Task: estimate the r2SCAN+U result for CaWF$_{5}$ [P2$_{1}$/c].
Answer: saturation magnetisation μ_0M_s 0.32 T

Task: estimate the DFT-r2SCAN result for MoMnCo$_{2}$ [P4/mmm].
Answer: saturation magnetisation μ_0M_s 1.56 T and electron spin polarisation at ε$_{F}$ 71 %

Task: estimate the DFT-r2SCAN result for Ti$_{2}$Fe$_{3}$Ge$_{2}$ [R3m].
Answer: saturation magnetisation μ_0M_s 0.24 T and electron spin polarisation at ε$_{F}$ -78 %

Q: What does DFT-r2SCAN give for CoPtGa2 [P4/mmm]?
A: The saturation magnetisation μ_0M_s is 0.22 T and the electron spin polarisation at ε$_{F}$ is 9 %.

Q: What does r2SCAN+U give for RbKMnF6 [F-43m]?
A: The saturation magnetisation μ_0M_s is 0.24 T.

Task: estimate the DFT-r2SCAN result for Am4Pd3Au [Pmm2].
Answer: saturation magnetisation μ_0M_s 1.67 T and electron spin polarisation at ε$_{F}$ 52 %

Q: What does DFT-r2SCAN give for Zr$_{2}$TiPd$_{3}$ [Cmmm]?
A: The saturation magnetisation μ_0M_s is 0.14 T and the electron spin polarisation at ε$_{F}$ is 16 %.

Q: What does DFT-r2SCAN give for nickel antimony sulfide [Pmn2$_{1}$]?
A: The saturation magnetisation μ_0M_s is 0.10 T and the electron spin polarisation at ε$_{F}$ is -22 %.

Task: estimate the DFT-r2SCAN result for CoRh2PtAl4 [R-3m].
Answer: saturation magnetisation μ_0M_s 0.18 T and electron spin polarisation at ε$_{F}$ 33 %

Q: What does DFT-r2SCAN give for Mn3FeAs4 [P2/m]?
A: The saturation magnetisation μ_0M_s is 1.15 T and the electron spin polarisation at ε$_{F}$ is 1 %.

Task: estimate the DFT-r2SCAN result for Ta$_{6}$MoFe$_{5}$ [Cmmm].
Answer: saturation magnetisation μ_0M_s 0.046 T and electron spin polarisation at ε$_{F}$ 23 %

Task: estimate the r2SCAN+U result for Sr(VO)2(PO4)2·4H2O [Cc].
Answer: saturation magnetisation μ_0M_s 0.091 T